Simulation summary

crystal  space group  system  functional  result
Sc6RhCu2  Immm  -  r²SCAN  convex hull distance ΔE_hull 37 meV per atom; cohesion energy 4.50 eV per atom; electronic density of states at the Fermi level N(EF) 0.78 per eV per atom; Sommerfeld parameter γ from the bare DOS at EF 16.56 mJ/(mol K²); mass per unit volume 4.73 g/cm^3
GeVO2  C2/m  -  r2SCAN+U  convex hull distance ΔE_hull 180 meV per atom; electronic density of states at the Fermi level N(EF) 0.13 per eV per atom; Sommerfeld parameter γ from the bare DOS at EF 1.24 mJ/(mol K²); mass per unit volume 5.33 g/cm^3
Zr3V2Ge3  P63/mcm  -  r²SCAN  convex hull distance ΔE_hull 39 meV per atom; cohesion energy 5.50 eV per atom; electronic density of states at the Fermi level N(EF) 0.41 per eV per atom; Sommerfeld parameter γ from the bare DOS at EF 7.68 mJ/(mol K²); mass per unit volume 7.05 g/cm^3
GaSiCN  P3m1  -  PET-OMAD-S (machine-learned potential)  minimum optical phonon frequency ω_min at the Γ point (imaginary modes negative) 188.9 cm⁻¹; coefficient of linear expansion at 300 K averaged over the three principal axes 2.692 10⁻⁶/K; linear thermal expansivity normal to the c-axis at 300 K 2.447 10⁻⁶/K; CTE ∥ c at 300 K 3.180 10⁻⁶/K; Grüneisen γ(300 K) 0.663; constant-pressure heat capacity at 300 K 63.12 J/(mol K)
Ti3Te5  P-1  -  r2SCAN+rVV10  convex hull distance ΔE_hull 9 meV per atom; cohesion energy 4.26 eV per atom; electronic density of states at the Fermi level N(EF) 0.48 per eV per atom; Sommerfeld parameter γ from the bare DOS at EF 9.12 mJ/(mol K²); mass per unit volume 6.26 g/cm^3; heat of formation with spin-orbit effects included -0.845 eV per atom
HfMnB4  Cmmm  -  r²SCAN  convex hull distance ΔE_hull 34 meV per atom; cohesion energy 6.40 eV per atom; electronic density of states at the Fermi level N(EF) 0.24 per eV per atom; Sommerfeld parameter γ from the bare DOS at EF 3.42 mJ/(mol K²); mass per unit volume 8.74 g/cm^3; heat of formation with spin-orbit effects included -0.668 eV per atom
NbAu4  -  thin (0001)-oriented layer, about 12 Å thick ({111} on the underlying cubic axes), with Hg for the outermost Au  PBEsol+DMFT  electronic specific-heat coefficient γ 8.465 mJ/(mol K²)
Co4Pt5Ni  P4/mmm  -  PBEsol+DMFT  electronic specific-heat coefficient γ 195.3 mJ/(mol K²)
Pb2Ti2O5  P4/mmm  -  PBEsol+DMFT  electronic specific-heat coefficient γ 7.128 mJ/(mol K²)
La2Ir2Ni  C2/m  -  PBEsol+DMFT  electronic specific-heat coefficient γ 7.100 mJ/(mol K²)
Sr2CdO3  P-3m1  -  GGA-PBEsol  minimum optical phonon frequency ω_min at the Γ point (imaginary modes negative) 82.96 cm⁻¹; coefficient of linear expansion at 300 K averaged over the three principal axes 13.45 10⁻⁶/K; linear thermal expansivity normal to the c-axis at 300 K 12.57 10⁻⁶/K; CTE ∥ c at 300 K 15.20 10⁻⁶/K; Grüneisen γ(300 K) 1.791; constant-pressure heat capacity at 300 K 136.74 J/(mol K)
La4Fe2Zn2BC  I4/mmm  -  PBEsol+DMFT  electronic specific-heat coefficient γ 27.01 mJ/(mol K²)
Mn4Ni5Zn  P4/mmm  -  r²SCAN  convex hull distance ΔE_hull 6 meV per atom; cohesion energy 4.05 eV per atom; electronic density of states at the Fermi level N(EF) 0.40 per eV per atom; Sommerfeld parameter γ from the bare DOS at EF 9.5 mJ/(mol K²); mass per unit volume 7.84 g/cm^3
Zr2NiSb2  P63/mmc  -  r²SCAN  convex hull distance ΔE_hull 78 meV per atom; cohesion energy 4.92 eV per atom; electronic density of states at the Fermi level N(EF) 0.22 per eV per atom; Sommerfeld parameter γ from the bare DOS at EF 2.60 mJ/(mol K²); mass per unit volume 7.76 g/cm^3; heat of formation with spin-orbit effects included -0.695 eV per atom
Ti6CoGa2  P-62m  -  r²SCAN  convex hull distance ΔE_hull 22 meV per atom; cohesion energy 4.65 eV per atom; electronic density of states at the Fermi level N(EF) 1.06 per eV per atom; Sommerfeld parameter γ from the bare DOS at EF 22.59 mJ/(mol K²); mass per unit volume 5.65 g/cm^3
CaAu3Sn  P4/nmm  -  r²SCAN  convex hull distance ΔE_hull 80 meV per atom; cohesion energy 3.58 eV per atom; electronic density of states at the Fermi level N(EF) 0.43 per eV per atom; Sommerfeld parameter γ from the bare DOS at EF 5.00 mJ/(mol K²); mass per unit volume 10.91 g/cm^3; heat of formation with spin-orbit effects included -0.456 eV per atom